Computed values

NiAs-type FeSb [P6_3/mmc, No. 194] was studied in DFT (r2SCAN), where its magnetization μ_0M (r2SCAN) equals 0.00 T.

Within DFT (r2SCAN), Mn3La5N8 [Pmmm, No. 47] is found to have a magnetization μ_0M (r2SCAN) of 0.00 T.